* NiGaSn (space group R-3m, no. 166): r²SCAN, quasi-harmonic to first order, at constant pressure, with the electrons' part, if any C_p(300 K) from r2SCAN 74.1 J/(mol K)
* Sr3Au4Bi4 (space group Immm): r²SCAN+rVV10 distance to the convex hull 70 meV atom⁻¹, cohesive energy (E_coh) 3.46 eV atom⁻¹, electronic DOS g(E_F) 0.25 per eV per atom, bare linear specific-heat coefficient γ_b 6.5 mJ/(mol K²), ρ_calc 9.81 g/cm^3, DFT+SOC formation energy -0.592 eV atom⁻¹